Calculated properties

Q: What does r²SCAN give for B2 MgRh?
A: The volume of the conventional unit cell is 29.46 Å³ and the number of formula units Z is 1.